First-principles data

r²SCAN run on MoLaN3 (space group Ama2) finished: electron band mass = 0.51 m0
r²SCAN run on PdMgTe (space group Pnma) finished: free-carrier plasma frequency = 0.54 eV, rms band velocity at the Fermi level = 3.70 ×10⁵ m/s, ρ_0λ product = 654 ×10⁻¹⁶ Ω m², plasma frequency along the direction where it is lowest = 0.37 eV, maximum Drude plasma frequency = 0.66 eV, ρ_0λ along the best axis = 434 ×10⁻¹⁶ Ω m²
r²SCAN run on Al8Pd3Y3 (space group C2/m) finished: colour parameter L* = 79, colour parameter a* = 1, CIELAB b* = 3, C* = 3
r²SCAN run on CaGeWO6 (space group P-31c) finished: calcium electric field gradient (V_zz) = -0.67 ×10²¹ V/m², EFG asymmetry parameter η at the Ca site = 0.00, magnitude of C_Q(Ca) = 0.666 MHz, highest Ca NQR frequency = 0.143 MHz, germanium electric field gradient (V_zz) = -0.45 ×10²¹ V/m², EFG asymmetry parameter η at the Ge site = 0.00